Simulation summary

C15 Co2Hf (Fd-3m) by DFT (r2SCAN) -> vibrational entropy S_vib at T = 50 K 9.0 J/(mol K), vibrational entropy S_vib at T = 100 K 30.3 J/(mol K), vibrational entropy S_vib at T = 200 K 68.7 J/(mol K), vibrational entropy S_vib at T = 298 K 95.7 J/(mol K), vibrational entropy S_vib at T = 600 K 145.8 J/(mol K), vibrational entropy S_vib at T = 1000 K 183.6 J/(mol K)
delafossite ScAgO2 by DFT (r2SCAN) -> vibrational entropy S_vib at T = 50 K 10.8 J/(mol K), vibrational entropy S_vib at T = 100 K 29.2 J/(mol K), vibrational entropy S_vib at T = 200 K 64.0 J/(mol K), vibrational entropy S_vib at T = 298 K 93.2 J/(mol K), vibrational entropy S_vib at T = 600 K 155.2 J/(mol K), vibrational entropy S_vib at T = 1000 K 204.0 J/(mol K)
TiNiY2O6 (P21/c) by r2SCAN+U -> vibrational entropy S_vib at T = 50 K 9 J/(mol K), vibrational entropy S_vib at T = 100 K 40 J/(mol K), vibrational entropy S_vib at T = 200 K 118 J/(mol K), vibrational entropy S_vib at T = 298 K 187 J/(mol K), vibrational entropy S_vib at T = 600 K 339 J/(mol K), vibrational entropy S_vib at T = 1000 K 461 J/(mol K)
Sr6Mn5O15 (R32) by r2SCAN+U -> vibrational entropy S_vib at T = 50 K 42 J/(mol K), vibrational entropy S_vib at T = 100 K 153 J/(mol K), vibrational entropy S_vib at T = 200 K 377 J/(mol K), vibrational entropy S_vib at T = 298 K 564 J/(mol K), vibrational entropy S_vib at T = 600 K 959 J/(mol K), vibrational entropy S_vib at T = 1000 K 1279 J/(mol K)
Ba3Si2B6O16 (P-1) by DFT (r2SCAN) -> vibrational entropy S_vib at T = 50 K 32 J/(mol K), vibrational entropy S_vib at T = 100 K 105 J/(mol K), vibrational entropy S_vib at T = 200 K 256 J/(mol K), vibrational entropy S_vib at T = 298 K 392 J/(mol K), vibrational entropy S_vib at T = 600 K 729 J/(mol K), vibrational entropy S_vib at T = 1000 K 1034 J/(mol K)
MnH4P2O4 (R-3) by DFT (r2SCAN) -> vibrational entropy S_vib at T = 50 K 28 J/(mol K), vibrational entropy S_vib at T = 100 K 70 J/(mol K), vibrational entropy S_vib at T = 200 K 141 J/(mol K), vibrational entropy S_vib at T = 298 K 194 J/(mol K), vibrational entropy S_vib at T = 600 K 316 J/(mol K), vibrational entropy S_vib at T = 1000 K 428 J/(mol K)
Na2SnF6 (P42/mnm) by DFT (r2SCAN) -> vibrational entropy S_vib at T = 50 K 23.4 J/(mol K), vibrational entropy S_vib at T = 100 K 72.9 J/(mol K), vibrational entropy S_vib at T = 200 K 165.6 J/(mol K), vibrational entropy S_vib at T = 298 K 236.7 J/(mol K), vibrational entropy S_vib at T = 600 K 380.7 J/(mol K), vibrational entropy S_vib at T = 1000 K 491.4 J/(mol K)
BiInBa2O (P21/m) by r2SCAN+rVV10 -> vibrational entropy S_vib at T = 50 K 44.0 J/(mol K), vibrational entropy S_vib at T = 100 K 100.0 J/(mol K), vibrational entropy S_vib at T = 200 K 172.5 J/(mol K), vibrational entropy S_vib at T = 298 K 218.5 J/(mol K), vibrational entropy S_vib at T = 600 K 303.5 J/(mol K), vibrational entropy S_vib at T = 1000 K 367.0 J/(mol K)
ammonium tetraborohydridoaluminate (NH4Al(BH4)4) (Fddd) by r2SCAN+rVV10 -> vibrational entropy S_vib at T = 50 K 23 J/(mol K), vibrational entropy S_vib at T = 100 K 70 J/(mol K), vibrational entropy S_vib at T = 200 K 164 J/(mol K), vibrational entropy S_vib at T = 298 K 247 J/(mol K), vibrational entropy S_vib at T = 600 K 458 J/(mol K), vibrational entropy S_vib at T = 1000 K 676 J/(mol K)
Tl2TiI6O18 (R-3) by DFT (r2SCAN) -> vibrational entropy S_vib at T = 50 K 111 J/(mol K), vibrational entropy S_vib at T = 100 K 267 J/(mol K), vibrational entropy S_vib at T = 200 K 524 J/(mol K), vibrational entropy S_vib at T = 298 K 718 J/(mol K), vibrational entropy S_vib at T = 600 K 1129 J/(mol K), vibrational entropy S_vib at T = 1000 K 1455 J/(mol K)
PdSm2BaO5 (P4/mbm) by DFT (r2SCAN) -> vibrational entropy S_vib at T = 50 K 19.8 J/(mol K), vibrational entropy S_vib at T = 100 K 70.2 J/(mol K), vibrational entropy S_vib at T = 200 K 162.0 J/(mol K), vibrational entropy S_vib at T = 298 K 232.2 J/(mol K), vibrational entropy S_vib at T = 600 K 374.4 J/(mol K), vibrational entropy S_vib at T = 1000 K 486.0 J/(mol K)
PrKF4 (Pnma) by DFT (r2SCAN) -> vibrational entropy S_vib at T = 50 K 11.4 J/(mol K), vibrational entropy S_vib at T = 100 K 43.8 J/(mol K), vibrational entropy S_vib at T = 200 K 110.4 J/(mol K), vibrational entropy S_vib at T = 298 K 161.4 J/(mol K), vibrational entropy S_vib at T = 600 K 259.8 J/(mol K), vibrational entropy S_vib at T = 1000 K 334.8 J/(mol K)
Ca5MgTe6 (C2/m) by r2SCAN+rVV10 -> vibrational entropy S_vib at T = 50 K 68 J/(mol K), vibrational entropy S_vib at T = 100 K 192 J/(mol K), vibrational entropy S_vib at T = 200 K 368 J/(mol K), vibrational entropy S_vib at T = 298 K 482 J/(mol K), vibrational entropy S_vib at T = 600 K 688 J/(mol K), vibrational entropy S_vib at T = 1000 K 839 J/(mol K)
K2NiVS4 (Fddd) by r2SCAN+rVV10 -> vibrational entropy S_vib at T = 50 K 32.8 J/(mol K), vibrational entropy S_vib at T = 100 K 94.4 J/(mol K), vibrational entropy S_vib at T = 200 K 191.2 J/(mol K), vibrational entropy S_vib at T = 298 K 260.0 J/(mol K), vibrational entropy S_vib at T = 600 K 392.0 J/(mol K), vibrational entropy S_vib at T = 1000 K 492.0 J/(mol K)
Bi3Sr7O2 (I4/mmm) by r2SCAN+rVV10 -> vibrational entropy S_vib at T = 50 K 90 J/(mol K), vibrational entropy S_vib at T = 100 K 220 J/(mol K), vibrational entropy S_vib at T = 200 K 395 J/(mol K), vibrational entropy S_vib at T = 298 K 506 J/(mol K), vibrational entropy S_vib at T = 600 K 712 J/(mol K), vibrational entropy S_vib at T = 1000 K 863 J/(mol K)
GaScZn3O6 (R3m) by DFT (r2SCAN) -> vibrational entropy S_vib at T = 50 K 12 J/(mol K), vibrational entropy S_vib at T = 100 K 50 J/(mol K), vibrational entropy S_vib at T = 200 K 136 J/(mol K), vibrational entropy S_vib at T = 298 K 213 J/(mol K), vibrational entropy S_vib at T = 600 K 380 J/(mol K), vibrational entropy S_vib at T = 1000 K 514 J/(mol K)
Rb2LiLaB2O6 (P21/c) by DFT (r2SCAN) -> vibrational entropy S_vib at T = 50 K 34 J/(mol K), vibrational entropy S_vib at T = 100 K 95 J/(mol K), vibrational entropy S_vib at T = 200 K 197 J/(mol K), vibrational entropy S_vib at T = 298 K 275 J/(mol K), vibrational entropy S_vib at T = 600 K 442 J/(mol K), vibrational entropy S_vib at T = 1000 K 581 J/(mol K)
MnRb2Te2 (Ibam) by r2SCAN+rVV10 -> vibrational entropy S_vib at T = 50 K 54.5 J/(mol K), vibrational entropy S_vib at T = 100 K 118.5 J/(mol K), vibrational entropy S_vib at T = 200 K 197.0 J/(mol K), vibrational entropy S_vib at T = 298 K 245.5 J/(mol K), vibrational entropy S_vib at T = 600 K 331.5 J/(mol K), vibrational entropy S_vib at T = 1000 K 395.0 J/(mol K)
C10H8CdN2O2S2 (P21/c) by r2SCAN+rVV10 -> vibrational entropy S_vib at T = 50 K 38 J/(mol K), vibrational entropy S_vib at T = 100 K 98 J/(mol K), vibrational entropy S_vib at T = 200 K 202 J/(mol K), vibrational entropy S_vib at T = 298 K 292 J/(mol K), vibrational entropy S_vib at T = 600 K 530 J/(mol K), vibrational entropy S_vib at T = 1000 K 768 J/(mol K)
IrLiF6 (R-3) by DFT (r2SCAN) -> vibrational entropy S_vib at T = 50 K 22.4 J/(mol K), vibrational entropy S_vib at T = 100 K 61.6 J/(mol K), vibrational entropy S_vib at T = 200 K 137.6 J/(mol K), vibrational entropy S_vib at T = 298 K 196.8 J/(mol K), vibrational entropy S_vib at T = 600 K 320.8 J/(mol K), vibrational entropy S_vib at T = 1000 K 419.2 J/(mol K)
Mg3SeS2 (Cc) by DFT (r2SCAN) -> vibrational entropy S_vib at T = 50 K 15.0 J/(mol K), vibrational entropy S_vib at T = 100 K 48.0 J/(mol K), vibrational entropy S_vib at T = 200 K 114.0 J/(mol K), vibrational entropy S_vib at T = 298 K 164.4 J/(mol K), vibrational entropy S_vib at T = 600 K 262.2 J/(mol K), vibrational entropy S_vib at T = 1000 K 337.2 J/(mol K)
PrK2Cl5 (Pnma) by r2SCAN+rVV10 -> vibrational entropy S_vib at T = 50 K 40.0 J/(mol K), vibrational entropy S_vib at T = 100 K 115.2 J/(mol K), vibrational entropy S_vib at T = 200 K 229.6 J/(mol K), vibrational entropy S_vib at T = 298 K 304.8 J/(mol K), vibrational entropy S_vib at T = 600 K 440.8 J/(mol K), vibrational entropy S_vib at T = 1000 K 541.6 J/(mol K)
Fe5Ni2 (I4/mmm) by DFT (r2SCAN) -> vibrational entropy S_vib at T = 50 K 11.2 J/(mol K), vibrational entropy S_vib at T = 100 K 49.0 J/(mol K), vibrational entropy S_vib at T = 200 K 130.9 J/(mol K), vibrational entropy S_vib at T = 298 K 191.8 J/(mol K), vibrational entropy S_vib at T = 600 K 308.0 J/(mol K), vibrational entropy S_vib at T = 1000 K 396.2 J/(mol K)
TiCaTeO6 (P-31c) by DFT (r2SCAN) -> vibrational entropy S_vib at T = 50 K 9.0 J/(mol K), vibrational entropy S_vib at T = 100 K 36.0 J/(mol K), vibrational entropy S_vib at T = 200 K 99.9 J/(mol K), vibrational entropy S_vib at T = 298 K 157.5 J/(mol K), vibrational entropy S_vib at T = 600 K 288.9 J/(mol K), vibrational entropy S_vib at T = 1000 K 396.9 J/(mol K)